optB88-vdW gives ZnGeN2 (R3m) a conventional cell volume (hexagonal axes) of 145.2 Å³ and a number of atoms in the cell of 12.
r2SCAN+rVV10 predicts that Tl$_{2}$CuPdCl$_{6}$ (P2$_{1}$/m) has a unit-cell volume (20 atoms) of 514.8 Å³.
MACE-MPA-0+D3(BJ) (machine-learned potential) predicts that ordered SrZr$_{0.5}$Ti$_{0.5}$O$_{3}$ (P4/m) has a conventional cell volume of 130.9 Å³ and a number of atoms in the cell of 10.
SOGGA predicts that MgZn$_{2}$S$_{2}$Se (Imm2) has a volume of the unit cell (Z = 2) of 253.8 Å³.